Simulation summary

According to GGA-PBEsol, orthorhombic K$_{3}$Na$_{2}$Cl$_{5}$ [Immm, orthorhombic] has a volume of the conventional unit cell of 541.6 Å³ and a number of formula units Z of 2. According to r2SCAN meta-GGA, orthorhombic RbScF$_{4}$ [Cmc2$_{1}$, orthorhombic] has a volume of the conventional unit cell of 416.6 Å³ and a number of formula units Z of 4.